Calculated properties

With DFT-r2SCAN, we obtain for Ti2TeS2 (P21/m) an energy above hull of 82 meV/atom, a cohesive energy of 4.84 eV/atom, a states at Fermi level of 0.08 per eV per atom, an unenhanced Sommerfeld coefficient of 0.95 mJ/(mol K²), a density of 4.70 g/cm³ and a formation energy with spin-orbit coupling of -1.328 eV/atom.

With r2SCAN+rVV10, we obtain for Rb2CuCl4 (Cmce) an isochoric heat capacity (50 K) of 78.4 J/(mol K), an isochoric heat capacity (100 K) of 129.5 J/(mol K), an isochoric heat capacity (200 K) of 160.3 J/(mol K), an isochoric heat capacity (298 K) of 167.3 J/(mol K), an isochoric heat capacity (600 K) of 172.9 J/(mol K) and an isochoric heat capacity (1000 K) of 174.3 J/(mol K).

Calculations on VAg3Te4 (P-43m) with DFT-PBEsol yield a mean linear thermal expansion coefficient at 300 K of 9.237 10⁻⁶/K, a mean Grüneisen parameter at 300 K of 0.463, a heat capacity at constant pressure at 300 K of 192.72 J/(mol K) and an entropy at 298.15 K of 349.28 J/(mol K).

In experiments on Hf3Si2 (P4/mbm), the density is 10.92 g/cm³ (U3Si2 type). With DFT-r2SCAN, we obtain for Hf3Si2 (P4/mbm) an energy above hull of 0.0 meV/atom, a cohesive energy of 6.53 eV/atom, a states at Fermi level of 0.64 per eV per atom, an unenhanced Sommerfeld coefficient of 7.50 mJ/(mol K²), a density of 10.96 g/cm³ and a formation energy with spin-orbit coupling of -0.846 eV/atom.

Calculations on MoZrHf (I4mm) with DFT-r2SCAN yield an energy above hull of 119 meV/atom, a cohesive energy of 5.87 eV/atom, a states at Fermi level of 1.08 per eV per atom, an unenhanced Sommerfeld coefficient of 7.68 mJ/(mol K²), a density of 10.03 g/cm³ and a formation energy with spin-orbit coupling of 0.018 eV/atom.

With PBEsol+DMFT, we obtain for VRu3 (Pm-3m) an electronic heat capacity coefficient γ of 12.100 mJ/(mol K²).

Calculations on La3AsTe2 (C2/m) with r2SCAN+rVV10 yield an energy above hull of 0.0 meV/atom, a cohesive energy of 5.35 eV/atom, a states at Fermi level of 0.48 per eV per atom, an unenhanced Sommerfeld coefficient of 6.78 mJ/(mol K²), a density of 6.40 g/cm³ and a formation energy with spin-orbit coupling of -1.884 eV/atom.

Calculations on MnSc2C2 (C2/m) with PBEsol+DMFT yield an electronic heat capacity coefficient γ of 6.320 mJ/(mol K²).

With DFT-r2SCAN, we obtain for K2NaAlF6 (Fm-3m) a vibrational entropy (50 K) of 20 J/(mol K), a vibrational entropy (100 K) of 74 J/(mol K), a vibrational entropy (200 K) of 176 J/(mol K), a vibrational entropy (298 K) of 254 J/(mol K), a vibrational entropy (600 K) of 413 J/(mol K) and a vibrational entropy (1000 K) of 537 J/(mol K).

With DFT-r2SCAN, we obtain for CrW3Ta4 (P4/mmm) an energy above hull of 46 meV/atom, a cohesive energy of 7.44 eV/atom, a states at Fermi level of 0.73 per eV per atom, an unenhanced Sommerfeld coefficient of 13.76 mJ/(mol K²), a density of 16.84 g/cm³ and a formation energy with spin-orbit coupling of -0.037 eV/atom.

With DFT-r2SCAN, we obtain for Ga2Pd2Ir (Cmmm) an energy above hull of 83 meV/atom, a cohesive energy of 4.68 eV/atom, a states at Fermi level of 0.16 per eV per atom, an unenhanced Sommerfeld coefficient of 1.90 mJ/(mol K²), a density of 12.27 g/cm³ and a formation energy with spin-orbit coupling of -0.466 eV/atom.

Calculations on La6CP2S3 (C2/m) with r2SCAN+rVV10 yield an energy above hull of 34 meV/atom, a cohesive energy of 6.02 eV/atom, a states at Fermi level of 0.31 per eV per atom, an unenhanced Sommerfeld coefficient of 8.9 mJ/(mol K²) and a density of 5.44 g/cm³.

With DFT-r2SCAN, we obtain for half-Heusler BiCoHf an isochoric heat capacity (50 K) of 24.3 J/(mol K), an isochoric heat capacity (100 K) of 50.7 J/(mol K), an isochoric heat capacity (200 K) of 67.2 J/(mol K), an isochoric heat capacity (298 K) of 71.1 J/(mol K), an isochoric heat capacity (600 K) of 73.8 J/(mol K) and an isochoric heat capacity (1000 K) of 74.4 J/(mol K).

With PET-MAD, harmonic, at constant volume, on a structure that the potential relaxed and DFT didn't, we obtain for VIr2O7 (P21/c) a harmonic heat capacity at 298 K by a learned potential of 179 J/(mol K).

With DFT-PBEsol, we obtain for hexagonal K3Sb an entropy at 298.15 K of 204.04 J/(mol K).

Calculations on PdCoMgO4 (Imma) with r2SCAN+U yield an isochoric heat capacity (50 K) of 11.9 J/(mol K), an isochoric heat capacity (100 K) of 42.7 J/(mol K), an isochoric heat capacity (200 K) of 100.1 J/(mol K), an isochoric heat capacity (298 K) of 130.9 J/(mol K), an isochoric heat capacity (600 K) of 161.7 J/(mol K) and an isochoric heat capacity (1000 K) of 169.4 J/(mol K).